Computed values

[PBEsol] Y2In2Se3S3 in P1: volume of the conventional unit cell = 251.9 Å³, number of atoms in the cell = 10
[r2SCAN] Hf5O2 in C2/c: volume of the conventional unit cell = 457.5 Å³, number of formula units Z = 4